Computed values

## RbZn2(BO3)Cl2 [R32], Cl on O's site, in the growth that favours it most
r²SCAN with HSE06 band edges results
formation energy with Fermi level at valence band top (charge +1): -1.17 eV
formation energy with Fermi level at valence band top (charge 0): 3.28 eV
formation energy with Fermi level at valence band top (charge -1): 6.57 eV

## Tl$_4$SiS$_4$ [Cc, no. 9], As on the S site (AsS), site 4a at 0.47 0.06 0.62, in the growth that favours it most
r²SCAN+rVV10 with HSE06 band edges results
formation energy with Fermi level at valence band top (charge -1): 1.70 eV
formation energy with Fermi level at valence band top (charge -2): 4.30 eV

## ZnGa2O4 [Imma], interstitial O, in the growth that favours it most
r²SCAN with HSE06 band edges results
remark: further charges may be stable
formation energy with Fermi level at valence band top (charge 0): 3.65 eV
formation energy with Fermi level at valence band top (charge -1): 6.19 eV
formation energy with Fermi level at valence band top (charge -2): 8.96 eV

## BaMgF4 [Cmc21], interstitial F, in the growth that favours it most
r²SCAN with HSE06 band edges results
formation energy with Fermi level at valence band top (charge +1): 0.57 eV
formation energy with Fermi level at valence band top (charge 0): 1.80 eV
formation energy with Fermi level at valence band top (charge -1): 4.31 eV

## Cs$_3$Tb$_2$DyS$_6$ [C2/m, no. 12], Dy-on-Tb antisite (DyTb), in the growth that favours it most
r²SCAN+rVV10 with HSE06 band edges results
formation energy with Fermi level at valence band top (charge +2): 0.25 eV
formation energy with Fermi level at valence band top (charge +1): -0.03 eV
formation energy with Fermi level at valence band top (charge 0): 0.01 eV

## SiSe2 [P21/c], N on Se's site, site 4e at 0.42 0.17 0.4, in the growth that favours it most
r²SCAN+rVV10 with HSE06 band edges results
remark: further charges may be stable
formation energy with Fermi level at valence band top (charge 0): 2.21 eV
formation energy with Fermi level at valence band top (charge -1): 3.03 eV

## BaCa2Si3O9 [P-1], interstitial H, in the growth that favours it most
r²SCAN with HSE06 band edges results
formation energy with Fermi level at valence band top (charge +1): -1.80 eV
formation energy with Fermi level at valence band top (charge -1): 6.57 eV

## AgMg$_2$InSe$_4$ [I-42m, no. 121], Mg-on-Ag antisite (MgAg), in the growth that favours it most
r²SCAN+rVV10 with HSE06 band edges results
formation energy with Fermi level at valence band top (charge +1): -1.08 eV
formation energy with Fermi level at valence band top (charge 0): 1.09 eV

## LiTiF5 [C2/c], O on F's site, site 4e at 0 0.93 0.25, in the growth that favours it most
r²SCAN with HSE06 band edges results
remark: further charges may be stable
formation energy with Fermi level at valence band top (charge +2): -0.71 eV
formation energy with Fermi level at valence band top (charge +1): 0.28 eV
formation energy with Fermi level at valence band top (charge 0): 2.02 eV
formation energy with Fermi level at valence band top (charge -1): 4.68 eV

## SrAgScSe$_3$ [Pnma, no. 62], Se-site vacancy (VSe), site 4c at 0.12 0.25 0.87, in the growth that favours it most
r²SCAN with HSE06 band edges results
remark: further charges may be stable
formation energy with Fermi level at valence band top (charge +2): 1.20 eV
formation energy with Fermi level at valence band top (charge +1): 1.53 eV
formation energy with Fermi level at valence band top (charge 0): 1.67 eV

## LaGaTe$_2$ [P2$_1$/m, no. 11], H interstitial (H$_{\mathrm{i}}$), in the growth that favours it most
r²SCAN+rVV10 with HSE06 band edges results
remark: further charges may be stable
formation energy with Fermi level at valence band top (charge +1): 0.49 eV
formation energy with Fermi level at valence band top (charge 0): 1.62 eV
formation energy with Fermi level at valence band top (charge -1): 2.59 eV

## SrCu2O4 [I41/a], F on O's site, in equilibrium with the phases into which the crystal would decompose
r²SCAN with HSE06 band edges results
formation energy with Fermi level at valence band top (charge +1): -0.38 eV
formation energy with Fermi level at valence band top (charge 0): 1.17 eV
formation energy with Fermi level at valence band top (charge -1): 4.02 eV

## LiNbAs$_2$O$_7$ [P1, no. 1], O-site vacancy (VO), site 1a at 0.96 0.01 0.64, in the growth that favours it most
r²SCAN with HSE06 band edges results
remark: From another starting structure this defect rearranged the whole cell, so a lower form exists, its energies are upper limits, and its levels may be wrong
formation energy with Fermi level at valence band top (charge +2): -3.00 eV
formation energy with Fermi level at valence band top (charge +1): -0.26 eV
formation energy with Fermi level at valence band top (charge 0): 0.82 eV
formation energy with Fermi level at valence band top (charge -1): 4.32 eV
formation energy with Fermi level at valence band top (charge -2): 6.50 eV

## Ho2Si4CN6 [P21/c], Si vacancy, site 4e at 0.18 0.23 0.66, in the growth that favours it most
r²SCAN with HSE06 band edges results
remark: further charges may be stable
formation energy with Fermi level at valence band top (charge -3): 13.91 eV
formation energy with Fermi level at valence band top (charge -4): 16.43 eV

## ZrOTe [P4/nmm, no. 129], Al on the Zr site (AlZr), in the growth that favours it most
r²SCAN+rVV10 with HSE06 band edges results
formation energy with Fermi level at valence band top (charge +1): 1.77 eV
formation energy with Fermi level at valence band top (charge -1): 2.34 eV

## B4 ZnO, P on the O site (PO), in the growth that favours it most
r²SCAN with HSE06 band edges results
formation energy with Fermi level at valence band top (charge 0): 2.72 eV
formation energy with Fermi level at valence band top (charge -1): 4.58 eV

## olivine-type MgAl$_2$S$_4$, Si on the Al site (SiAl), site 4c at 0.41 0.25 0.91, in the growth that favours it most
r²SCAN with HSE06 band edges results
remark: further charges may be stable
formation energy with Fermi level at valence band top (charge +1): -1.90 eV
formation energy with Fermi level at valence band top (charge -1): 4.57 eV

## ZrMo2O8 [C2/m], Zr on Mo's site, in the growth that favours it most
r²SCAN+rVV10 with HSE06 band edges results
formation energy with Fermi level at valence band top (charge -2): 8.12 eV

## monoclinic ZrO2 [P21/c], S on O's site, site 4e at 0.43 0.17 0.66, in the growth that favours it most
r²SCAN with HSE06 band edges results
remark: further charges may be stable
formation energy with Fermi level at valence band top (charge +4): -4.95 eV
formation energy with Fermi level at valence band top (charge +3): -3.13 eV
formation energy with Fermi level at valence band top (charge +2): -1.98 eV
formation energy with Fermi level at valence band top (charge +1): 0.46 eV
formation energy with Fermi level at valence band top (charge 0): 2.10 eV
formation energy with Fermi level at valence band top (charge -1): 7.43 eV

## β-HfMo$_2$O$_8$ [C2/c, no. 15], Hf interstitial (Hf$_{\mathrm{i}}$), in the growth that favours it most
r²SCAN with HSE06 band edges results
formation energy with Fermi level at valence band top (charge +4): -8.51 eV
formation energy with Fermi level at valence band top (charge +3): -5.80 eV
formation energy with Fermi level at valence band top (charge +2): -3.07 eV
formation energy with Fermi level at valence band top (charge +1): 0.15 eV
formation energy with Fermi level at valence band top (charge 0): 3.63 eV
formation energy with Fermi level at valence band top (charge -1): 7.53 eV

## MgBe$_2$Te$_3$ [Cc, no. 9], Li on the Mg site (LiMg), in the growth that favours it most
r²SCAN+rVV10 with HSE06 band edges results
formation energy with Fermi level at valence band top (charge 0): 1.10 eV
formation energy with Fermi level at valence band top (charge -1): 1.19 eV

## Bi$_2$Se$_2$S [Pnma, no. 62], Pb on the Bi site (PbBi), site 4c at 0.01 0.25 0.17, in the growth that favours it most
r²SCAN+rVV10 with HSE06 band edges results
formation energy with Fermi level at valence band top (charge +2): 0.39 eV
formation energy with Fermi level at valence band top (charge +1): 0.37 eV
formation energy with Fermi level at valence band top (charge 0): 0.92 eV
formation energy with Fermi level at valence band top (charge -1): 0.94 eV

## Cu$_2$GaAlSe$_2$S$_2$ [C2, no. 5], Si on the Ga site (SiGa), in the growth that favours it most
r²SCAN with HSE06 band edges results
remark: further charges may be stable
formation energy with Fermi level at valence band top (charge +1): -0.46 eV
formation energy with Fermi level at valence band top (charge 0): 1.52 eV
formation energy with Fermi level at valence band top (charge -1): 3.39 eV

## Sr4Se3S [P4/mmm], Ho on Sr's site, site 1a at 0 0 0, in the growth that favours it most
r²SCAN+rVV10 with HSE06 band edges results
remark: further charges may be stable
formation energy with Fermi level at valence band top (charge +1): -2.16 eV